DFT results

crystal	space group	functional	magnetic moment [μB/formula unit]
WTiB2	No. 38	PBE	0.00